Within GAM, HfZr2TiN4 (Pmmm) is found to have a formation energy of -1.01 eV/atom.

Within r2SCAN, CaLaAl intermetallic (P6₃/mmc) is found to have a shear modulus of 28.6 GPa, a Young's modulus of 69.2 GPa, a Poisson ratio of 0.21, a density of 3.77 g/cm³, a hydrostatic bulk modulus of 39.5 GPa and a universal anisotropy index of 0.15.

HgBeS2 (Pna21) (at 600 K) was studied in r2SCAN, where its frequency below which heat is carried (50%) equals 30 cm-1 and its frequency below which heat is carried (90%) equals 206 cm-1.

CsGeI3 (R3m) was studied in optB86b-vdW, where its theoretical least direct gap equals 0.75 eV. Measurements on CsGeI3 (R3m) find a band gap of 1.53 eV.

Within r2SCAN, the barium lanthanum rhenium oxide Ba₂LaReO₆ (Fm3̄m) is found to have a permittivity at 633 nm (ε1) of 4.3 and a permittivity at 633 nm (ε2) of 0.04.

Within r²SCAN+U, monoclinic tungsten dioxide (P2₁/c) is found to have a density of 10.46 g/cm³. Experimentally, it has a density of 10.8 g/cm³.

MoOF4 (I4) was studied in GW (G₀W₀@r²SCAN), where its theoretical band gap equals 7.04 eV.

Within r2SCAN, Y₂AuGa₈ intermetallic (P4/mmm) is found to have a mean Bader charge (Y) of 1.50 e, a mean Bader charge (Au) of -1.17 e and a mean Bader charge (Ga) of -0.23 e.

cubic GeTe (Fm-3m) (at 2 GPa) was studied in HSE06 (remark: doubtful), where its theoretical smallest direct gap equals 0.291 eV.

Within r²SCAN+rVV10, YCo₅(101̄0) covered by Mn₃Ga(100) is found to have a work of separation of 3.55 J/m², a shortest distance across of 2.33 Å and a contact potential of -0.53 eV.

Ti-site Sc (ScTi) (12-fold site) in titanium arsenide Ti₂As (P31m) (1 in 18) was studied in HSE06, where its substitution energy equals 0.01 eV.

Within r²SCAN+U, Mn₃O₄F₂ (P1̄) is found to have an energy above hull of 34 meV/atom and a density of 4.81 g/cm³.